DFT results

The (111) surface of MnRu2Ge in Fm-3m, no. 225 (a half layer of Ru termination above Mn) was studied in r²SCAN, where its vacuum work function equals 4.28 eV.
Within AMSET without the carriers' screening of phonons (r²SCAN's bands fitted to HSE06's, with spin-orbit coupling), Ge4SbTe4 in P3m1, no. 156 (temperature: 300, bands: hse06, carriers: electrons, doping: 19) is found to have an n-type Seebeck coefficient S (10¹⁹ cm⁻³, 300 K, AMSET) of -212 μV/K, a peak n-type thermoelectric power factor S²σ at 300 K from AMSET of 33.2 μW/(cm K²), a peak n-type thermoelectric power factor S²σ at 300 K along the most favorable axis, from AMSET of 37.4 μW/(cm K²), a ratio of the maximum n-type power factor along the best axis to the worst-axis power factor at the same carrier concentration (AMSET, 300 K) of 1.7 and a peak n-type ZT at 300 K with an assumed lattice thermal conductivity of 0.68.
Within r²SCAN, Ag deposited on CdS(0001) is found to have a γ_int of 0.66 J m⁻².
melt-quenched amorphous In–Ga–O (26 at.% In, 14 at.% Ga and 60 at.% O) was studied in r²SCAN+rVV10 (remark: a learned potential made the glass; this method failed its lab check; its conductivities tend to be low), where its thermal conductivity at 600 K from Allen-Feldman theory equals 0.885 W/m·K.
CH3NdO7S in P4_3, no. 78 was studied in r²SCAN+rVV10, where its conduction-band density-of-states effective mass equals 7.3 m0, its effective density of states in the conduction band at 300 K equals 4.9e+20 per cm³, its energy separation to the next conduction band equals 0.02 eV, its hole effective mass m_h* equals 4.1 m0, its effective hole mass for density of states calculations equals 3.6 m0 and its VB effective density of states at 300 K equals 1.7e+20 per cm³.
Within r²SCAN, ScY3O6 in R-3, no. 148 is found to have a lattice dilation term of the bandgap temperature coefficient at 300 K of -0.11 meV/K, an implicit (lattice dilation) part of the zero-point bandgap correction of -33 meV and a thermal expansion (TE) correction to the static-lattice bandgap at 300 K of -49 meV.
Within r²SCAN, HfTaSi2C4 in P3m1 (remark: without LO-TO splitting) is found to have a highest Γ-point phonon frequency of 820 1/cm.
Ta2O5 in Pbam was studied in r²SCAN, where its band-gap shift per unit pressure equals 84.9 meV/GPa, its computed derivative of the band gap with respect to ln V equals -1.84 eV, its computed V(∂E_g^dir/∂V) equals -1.84 eV and its K equals 21.7 GPa.
Within r²SCAN, Al3PdBa in I4mm, no. 107 is found to have a Ba-5d N(E_F) per eV per Ba atom of 0.56, a Pd-4d N(E_F) per eV per Pd atom of 0.18 and an Al-3p N(E_F) per eV per Al atom of 0.40.
Zn4ZrMg in P6/mmm, no. 191 was studied in r²SCAN, where its main component V_zz of the EFG tensor at Mg equals -1.84 ×10²¹ V/m², its magnesium electric field gradient (EFG) asymmetry parameter equals 0.00, its unsigned quadrupole coupling constant (QCC) of Mg equals 8.85 MHz, its highest ν_NQR(Mg) equals 2.66 MHz, its main component V_zz of the EFG tensor at Zr equals -2.47 ×10²¹ V/m² and its zirconium electric field gradient (EFG) asymmetry parameter equals 0.00.
SnNiSc in P-62m, no. 189 was studied in r²SCAN, where its computed bandgap equals 0.00 eV.
In at the C position (In_C) in Ag2ZnC2O6 in R-3, no. 148 was studied in r²SCAN, against HSE06's band edges, where its acceptor transition level relative to the valence band maximum equals 1.66 eV and its depth ΔE of the deepest defect level from the closer of E_c and E_v equals 1.47 eV.
Within HISS, NiCr5Nb6 in Immm, no. 71 (same cell size and shape as Nb6Mo5Ni) is found to have a D(E) averaged from about 0.4 eV below to about 0.4 eV above E_F of 0.640 states/eV per atom.
Within HSE, TaBiSnBaO6 in Cm, no. 8 is found to have a lowest optical phonon frequency at Γ (imaginary shown as negative) of 67.85 1/cm.
Within r²SCAN, IrRuB2 in P-6m2, no. 187 is found to have a density of states at the Fermi level with spin-orbit coupling of 0.31 per eV per atom and a cohesive energy per atom with spin-orbit coupling (SOC) of 6.51 eV/atom.
Re5CN in P-6m2, no. 187 was studied in r²SCAN, where its G equals 245 GPa and its elastic modulus (E) equals 614 GPa.
The (100) surface of LiNaTe in P4/nmm, no. 129 (13.4 Å thick) was studied in HSE, where its computed bandgap equals 2.78 eV.
PtTlIO6 in P312, no. 149 was studied in r²SCAN, where its computed bandgap equals 2.13 eV.
NiTaGe in P4/nmm, no. 129 was studied in r²SCAN, where its average volume of tantalum atoms by Bader partitioning equals 15.3 Å³, its average volume of nickel atoms by Bader partitioning equals 11.4 Å³ and its average volume of germanium atoms by Bader partitioning equals 15.6 Å³.
Holes in Ag3SnP7 in P21/m was studied in HSE06 + SOC, where its S at carrier concentration 1e+18 cm⁻³ and T = 600 K equals 617 μV/K, its S at carrier concentration 1e+19 cm⁻³ and T = 600 K equals 419 μV/K, its S at carrier concentration 1e+20 cm⁻³ and T = 600 K equals 231 μV/K and its S at carrier concentration 1e+21 cm⁻³ and T = 600 K equals 85 μV/K.
Within r²SCAN, NbPd2Cu in I4/mmm is found to have a mean imaginary part of the interband dielectric function from 800 to 2500 nm of 33.
Within r²SCAN, GaScN2 in R3m, no. 160 is found to have a lowest optical phonon frequency at Γ (imaginary shown as negative) of 77.28 1/cm.
Within r²SCAN, IrNi2 in P-3m1, no. 164 is found to have a Ni spin moment magnitude (with SOC) of 0.90 μB, an Ir spin moment magnitude (with SOC) of 0.38 μB and a net spin magnetic moment including spin–orbit interaction of 2.04 μB per formula unit.
Within r²SCAN+rVV10 with HSE06 band edges, S at the Br position (S_Br) in WOBr4 (tungsten oxytetrabromide) in I4, no. 79 (in equilibrium with the host's decomposition products) (remark: further charges may be stable) is found to have a ΔE_f(q = -1) with the Fermi energy at the VBM of 2.92 eV.
ilmenite silver antimonate in R-3, no. 148 was studied in r²SCAN, where its position of the strongest infrared absorption band equals 536 1/cm, its infrared intensity I_IR of the strongest IR-active phonon equals 816 km/mol, its total infrared intensity equals 2779 km/mol and its highest LO frequency of the IR-active modes equals 652 1/cm.
Sn2Zn2AsP3 in C2, no. 5 was studied in r²SCAN, where its C46 equals 0.0 GPa.
Within r²SCAN, ZnCuFe2 in Cmm2, no. 35 is found to have a C44 of 34.6 GPa, a C55 of 111 GPa and a C66 of 115 GPa.
B substituting for C in AlNbCN in P3m1 (1 in 9) was studied in r²SCAN, where its D(E) averaged from about 0.4 eV below to about 0.4 eV above E_F equals 0.360 states/eV per atom.
GaMo2TiC2 in P6_3/mmc, no. 194 was studied in r²SCAN, where its computed bandgap equals 0.00 eV.
CuMg3S3Se in Cm, no. 8 was studied in GGA-PBEsol, where its lowest optical phonon frequency at Γ (imaginary shown as negative) equals 57.02 1/cm.
ScHf2Te4 in C2/m was studied in r²SCAN+rVV10, where its main component V_zz of the EFG tensor at Sc equals -3.34 ×10²¹ V/m², its scandium electric field gradient (EFG) asymmetry parameter equals 0.58, its unsigned quadrupole coupling constant (QCC) of Sc equals 17.8 MHz, its highest ν_NQR(Sc) equals 3.68 MHz, its main component V_zz of the EFG tensor at Hf equals -9.34 ×10²¹ V/m² and its hafnium electric field gradient (EFG) asymmetry parameter equals 0.32.
Within r²SCAN+U, VP2O7 in Fdd2, no. 43 (evaluated at temperature T = 600 K) is found to have a median free path ℓ of the phonons that carry heat of 1.7 nm, a median speed of heat-carrying phonons of 2.6 km/s and a median relaxation time τ of the heat carriers of 0.75 ps.